FeV6Sb3O24 (space group R3) / r2SCAN+U / V/N 15.7 A^3/atom
Ba4Pd4Te3Se (space group Imm2), (010)-plane biaxial strain: +3%, cell clamped out of plane / r2SCAN meta-GGA / E(ε) − E(0) 23.86 meV per atom / avg. in-plane stress (+ = tension) 4.121 GPa
RbK3Hg4Sb4Te10Se2 (space group Pm) / r2SCANh / theoretical electronic band gap 1.55 eV
Na3CmF8 (space group I4/mmm) / r2SCAN meta-GGA / volume-normalized absorption cross section of a small nanosphere in water (400–700 nm) 7.8 μm²/μm³ / volume-normalized absorption cross section of a small nanosphere in water (700–1350 nm) 7.2 μm²/μm³
La6CoPb2(102) surface (space group Amm2) / r2SCAN meta-GGA / surface formation energy 0.72 J/m²
Ti2NbO6 (space group P42/mnm) / r2SCAN meta-GGA / V/N 10.9 A^3/atom
Cd4SSe2Te (space group P-4m2), +1% strain along the [001] axis, no transverse cell relaxation / PET-OMAD-S+D3(BJ) (machine-learned potential) / E(ε) − E(0) 0.544 meV per atom / stress along the uniaxial loading direction (positive for tension) 0.624 GPa
Sc3Ru3SiSb2 (space group P-62m) / r2SCAN meta-GGA / spectral reflectance R(λ) at 450 nm 48 % / spectral reflectance R(λ) at 550 nm 48 % / spectral reflectance R(λ) at 633 nm 49 % / spectral reflectance R(λ) at 650 nm 50 %
Ni2BiS (space group I-42d) / r2SCAN meta-GGA / minimum Ni–S interatomic distance 2.10 Å / minimum Ni–Bi interatomic distance 2.71 Å
Ac3SnN (space group Pm-3m) / r2SCAN+rVV10 / 6d orbital population per Ac atom (occupied states) 1.8 / DOS-weighted average of E − EF over occupied Ac 6d states -2.13 eV / 5f orbital population per Ac atom (occupied states) 0.3 / DOS-weighted average of E − EF over occupied Ac 5f states -2.45 eV / 5s orbital population per Sn atom (occupied states) 1.3 / DOS-weighted average of E − EF over occupied Sn 5s states -7.36 eV
Nb2W2CN (space group I-4m2) / DFT (PBEsol) / lowest ω_opt(Γ) (< 0 if imaginary) 143.9 1/cm / phonon resistivity ρph perpendicular to c at T = 300 K 19.62 μΩ·cm / c-axis ρe-ph at 300 K 25.68 μΩ·cm / electron-phonon coupling parameter 0.421 / conduction-electron mean free path at 300 K 5.962 nm
ZrNbGe (space group I4/mmm) / r2SCAN meta-GGA / 4p orbital population per Ge atom (occupied states) 3.0 / DOS-weighted average of E − EF over occupied Ge 4p states -2.94 eV
Ta2CoSi2 (space group C2/m) / r2SCAN meta-GGA / B0 230 GPa
Sr2Cu3AgSn4 (space group P-4m2) / r2SCAN meta-GGA (remark: metallic, and in good metals electrons carry most of the heat) / transverse sound velocity 1.86 km s⁻¹ / average acoustic velocity 2.08 km s⁻¹ / ΘD 219 K / minimum lattice thermal conductivity 0.51 W/(m K)
Zr6CoBi2 (space group P-62m) / r2SCAN meta-GGA / magnitude of the Bi quadrupole coupling constant 23.9 MHz / position of the highest-frequency peak in the bismuth NQR spectrum 3.99 MHz
CaLaTiO4 (space group Aem2) / r2SCAN+U / magnitude of the La quadrupole coupling constant 75.3 MHz / position of the highest-frequency peak in the lanthanum NQR spectrum 15.4 MHz / Vzz(Ti) -8.57 ×10²¹ V/m² / EFG asymmetry parameter η at the Ti site 0.09 / magnitude of the Ti quadrupole coupling constant 51.2 MHz / position of the highest-frequency peak in the titanium NQR spectrum 11.0 MHz
SrI2-type CaCl2 / r2SCAN+SOC / VB spin splitting 0.00 meV / spin-splitting parameter α of the valence band 0.00 eV Å / conduction-band spin splitting Δc 0.00 meV / spin-splitting coefficient α for conduction electrons 0.00 eV Å
Na3FeIn2O6 (space group C2/m) / r2SCAN+U / 2p orbital population per O atom (occupied states) 5.1 / normalized first moment of the occupied O 2p projected density of states about the VBM -1.97 eV
NbRuGa (space group P-62m), 99Ru Mössbauer spectrum / r2SCAN meta-GGA / site-averaged isomer shift δIS (rel. to Ru metal) -0.12 mm/s
La2NiPt4Sn3 (space group P-4m2) / r2SCAN meta-GGA / density of states at the Fermi level 0.71 per eV per atom
VMo (space group Pm-3m) / r2SCAN meta-GGA / lattice parameter a 3.057 Å
InGaAl5P7 (space group R3m), (0001) plane strained biaxially by +1% / HSE06 hybrid DFT / lattice parameter a 3.951 Å / c 66.83 Å / mass per unit volume 2.957 g/cm^3 / nearest-neighbor distance averaged over all atoms 2.380 Å / shortest bond length from P to its first coordination sphere 2.355 Å / d_max from P to its first coordination shell 2.551 Å
TiNbVW (space group F-43m), (001) plane strained biaxially by +0.75% / HSE06 hybrid DFT / density of states N(E) averaged over approximately EF ± 0.2 eV 1.296 states/eV per atom / avg. Fermi velocity vF 4.574 10⁵ m/s / E(ε) − E(0) 0.910 meV per atom / avg. in-plane stress (+ = tension) 1.227 GPa
TiHg (space group P4/mmm) / r2SCAN meta-GGA / Néel transition temperature 163 K / θCW 297 K / energy width of the spin-wave spectrum 347 meV